Calculated properties

When ikaite (CaCO<sub>3</sub>·6H<sub>2</sub>O) is calculated with r2SCAN+rVV10, the cell volume (92 atoms) is 716.7 Å³.

We ran r2SCAN on ordered NdIn0.5Al0.5 [P4/mmm, No. 123] and found that its unit cell volume is 111.2 Å³ and its number of atoms in the cell is 4.

When V<sub>2</sub>WGe<sub>6</sub> [C222] is calculated with HSE06, the unit-cell volume is 260.3 Å³ and the number of formula units Z is 2.

When La<sub>2</sub>Sc<sub>2</sub>Ru<sub>3</sub>H<sub>2</sub> [I4/mmm] is calculated with r2SCAN, the unit cell volume (18 atoms) is 318.8 Å³.

When PbZrO<sub>3</sub> [Pnma] is calculated with r2SCAN, the unit cell volume is 282.9 Å³ and the number of formula units Z is 4.

We ran r2SCAN on LiTiCoSi [F-43m] and found that its volume of the unit cell is 185.3 Å³ and its number of atoms in the cell is 16.

We ran MACE-MPA-0 (machine-learned potential) on α-LiGaO<sub>2</sub> and found that its unit cell volume (hexagonal axes, Z = 3) is 109.0 Å³.

When Ba<sub>2</sub>CaCdC<sub>4</sub>O<sub>12</sub> [Pm] is calculated with r2SCAN, the cell volume (20 atoms) is 263.5 Å³ and the volume per atom is 13.18 Å³.